compound	functional	remark	valence offset (film less substrate) [eV]	conduction offset (film less substrate) [eV]
KPrTe₂ (10-14) [R-3m]/MgO (100) [Fm-3m] heterojunction	r2SCAN+rVV10 with HSE06 band edges	4f levels left out	2.33	-2.76
Rb₃AuO (100) [Pm-3m]/SnO (001) [P4/nmm] heterojunction	r2SCAN+rVV10 with HSE06 band edges	-	-1.03	-0.304
P63/mmc WSe2(0001) on I-42d ZnSnAs2(101)	r2SCAN+rVV10 with HSE06 band edges	-	-0.20	0.58
CuI (110) [F-43m]/Si (100) [Fd-3m] heterojunction, fit 3	r2SCAN+rVV10 with HSE06 band edges	-	-0.500	0.940